NaAg3I4 (space group P-43m); PET-OMAD-S (machine-learned potential); volume of the conventional unit cell: 287.2 Å³; number of formula units Z: 1